compound  space group  system  method  remark  mean electron mass [electron masses]
Zn4Li4As3P  No. 8  -  GGA-PBEsol  -  0.17
TiCrAgS4  No. 24  -  r2SCAN meta-GGA  -  0.55
InCuRbBr6  No. 1  -  r2SCAN+rVV10  -  19.00
Cs4KCuO2Se  P4/mmm  -  r2SCAN+D4  -  0.52
GaNaAs  No. 12  -  r2SCAN meta-GGA  -  0.15
Cu3NbSe3Te  R3m  -  vdW-DF-C09  -  0.98
SnBaS2  No. 11  -  r2SCAN+rVV10  -  0.84
LiCoPO4  Pnma  -  r2SCAN+U  -  20.00
SnO  No. 29  +3% axial strain in the [100] direction  DFT-LDA  -  0.45
ordered Sr0.5Ba0.5O2  No. 12  -  HLE17  doubtful  0.91
CsIBr6  No. 12  -  r2SCAN+rVV10  -  0.37
TaTiInO6  No. 163  -  r2SCAN meta-GGA  -  1.10